First-principles data

## Ca3Ga2Sn2 (C2/m)
r2SCAN results
permittivity at 633 nm (ε1): 3.6
permittivity at 633 nm (ε2): 17

## La₂RhPtP₂ (No. 187)
r2SCAN results
permittivity at 633 nm (ε1): 1.6
permittivity at 633 nm (ε2): 9.6

## Pd₃Zn₃Si (No. 166)
r2SCAN results
permittivity at 633 nm (ε1): -12
permittivity at 633 nm (ε2): 9.7

## YPd₅Al (No. 123)
r2SCAN results
permittivity at 633 nm (ε1): 11
permittivity at 633 nm (ε2): 22